[r2SCAN+rVV10] cubic CdS(100)/orthorhombic CsPbBr₃(010): work of interfacial separation = 0.623 J m-2, shortest interfacial contact distance = 2.76 Å, interface dipole potential = -0.559 eV